r²SCAN predicts that Sr3Ag2Ge3 in Cmcm has a cell volume V (Z = 4) of 841.0 Å³.
r²SCAN predicts that Sr4Ca2P3At3 in C2/m has a cell volume V (Z = 2) of 826.3 Å³ and a volume per atom of 34.43 Å³.
r²SCAN predicts that Zr3GeN2 in P63/mmc has a cell volume V (Z = 2) of 174.0 Å³ and a volume per atom of 14.50 Å³.
SevenNet-l3i5 (machine-learned potential) predicts that WCrAl10 in #149 has a cell volume V (Z = 1) of 182.4 Å³.
vdW-DF-cx predicts that CaF2-type nickel disilicide has a cell volume V (Z = 4) of 161.2 Å³.
r2SCAN+rVV10 gives KBiCu2O4 in #123 a cell volume V (8 atoms) of 106.7 Å³.
GGA-PBEsol predicts that ZrNi2Cu in #139 has a cell volume V of 104.5 Å³ and a number of formula units Z of 2.
r2SCAN+rVV10 gives Mn2InTiTe5 in #156 a cell volume V (9 atoms) of 265.7 Å³.
r²SCAN gives LuZrIr2 in #225 a cell volume V (Z = 4) of 292.3 Å³ and a volume per atom of 18.27 Å³.
SevenNet-0+D3(BJ) (machine-learned potential) gives hafnium titanate (HfTiO4) in #12 a cell volume V of 308.8 Å³, a number of atoms in the cell of 24 and a volume per atom of 12.86 Å³.
GGA-PBEsol gives Sb2O3 in Pccn a cell volume V of 329.2 Å³ and a number of atoms in the cell of 20.
r2SCAN+U predicts that Cs3NiO2(O2)2 in #15 has a cell volume V (40 atoms) of 909.2 Å³ and a volume per atom of 22.73 Å³.
r2SCAN+rVV10 predicts that 6H-PbI2 in P3m1 has a cell volume V of 381.4 Å³ and a number of formula units Z of 3.
MACE-MPA-0 (machine-learned potential) gives NaCdGaTe3 in #8 a cell volume V of 434.1 Å³ and a number of atoms in the cell of 12.
r²SCAN gives Hf8Ni4N in Imma a cell volume V of 875.2 Å³, a number of atoms in the cell of 52 and a volume per atom of 16.83 Å³.
r²SCAN predicts that MgBi4O8 in P-1 has a cell volume V of 197.9 Å³ and a number of formula units Z of 1.
SevenNet-l3i5 (machine-learned potential) predicts that WGeSi in #107 has a cell volume V (6 atoms) of 86.98 Å³.
r²SCAN gives SrCu2Al in P63/mmc a cell volume V of 169.2 Å³ and a number of atoms in the cell of 8.
PET-OMat-S (machine-learned potential) gives AuAg3 in #187 a cell volume V (Z = 1) of 71.43 Å³.
MACE-MPA-0 (machine-learned potential) gives Fe2PtNi9 in #123 a cell volume V of 138.4 Å³ and a number of formula units Z of 1.
r²SCAN predicts that K2Cu(CO3)2 in #43 has a cell volume V (Z = 8) of 1231 Å³ and a volume per atom of 13.99 Å³.
GGA-PBEsol predicts that Ag3C in #182 has a cell volume V (8 atoms) of 119.2 Å³.
HISS gives ScMn2Zn4 in #139 (remark: not the ground state) a cell volume V of 232.7 Å³, a number of atoms in the cell of 14 and a volume per atom of 16.62 Å³.
r²SCAN predicts that CsAlCl3 in #166 has a cell volume V (hexagonal axes, 30 atoms) of 1091 Å³ and a volume per atom of 36.36 Å³.